Simulation summary

orthorhombic K2CuP [Cmcm, No. 63], temperature: 300, doping: 20
functional: r2SCAN's bands with HSE06's correction to the gap (without spin-orbit coupling)
calculated bandgap used in the calculation (negative if the bands overlap): 1.90 eV

orthorhombic MnGeF8 [Imm2, No. 44], element: Li
functional: r2SCAN+U
mean binding energy of lithium atoms occupying interstitial voids: 5.85 eV/atom
average Li insertion potential vs. Li metal: 5.85 V
volumetric swelling on lithium uptake: 14.0 %
number of Li atoms inserted per formula unit: 1
energy above competing phases after full Li insertion: 36 meV atom⁻¹

orthorhombic LuIrB4 [Cmmm, No. 65]
functional: r2SCAN
ΔHf: -0.65 eV/atom

Ti2SO [Imm2]
functional: PBEsol
calculated E_LUMO − E_HOMO: 0.000 eV

orthorhombic SrSi6ON8 [Imm2, No. 44]
functional: r2SCAN
ΔHf: -1.51 eV/atom

orthorhombic ordered TlI0.5Br0.5 [Amm2, No. 38]
functional: r2SCAN+rVV10
atomic volume: 35.7 Å3/atom

monoclinic FeSnSe2 [P2_1/m, No. 11]
functional: PBE
density: 4.96 g/cm^3
energy above the lowest-energy combination of other phases: 46 meV atom⁻¹
cohesive energy (E_coh): 3.66 eV/atom
DOS(EF): 0.26 per eV per atom

Fe4HgBi12 [Im-3]
functional: PBE
ΔHf: 0.20 eV/atom

tetragonal ordered HgTe0.5S0.5 [P-4m2, No. 115]
functional: PBEsol
Hill-averaged shear modulus GH: 11.73 GPa
Young's modulus E in the Hill approximation: 32.61 GPa
Γ-point frequency of the computational cell's topmost phonon branch: 236.0 1/cm
enthalpy of mixing ΔH_mix from the F-43m end members HgTe and HgS: 31.09 meV atom⁻¹
Voigt-Reuss-Hill Poisson ratio ν_VRH: 0.390
speed of sound (longitudinal, polycrystalline): 2.886 km/s

CdCl2-type cadmium dibromide
functional: r2SCAN+D4
CBM effective mass: 0.31 m0

Si2GeC [P-4m2]
functional: GFN1-xTB (tight binding)
atomic volume: 16.3 Å3/atom

hexagonal Re2RuOs2 [P6_3/mmc, No. 194]
functional: r2SCAN
net spin moment: 0.00 μB per atom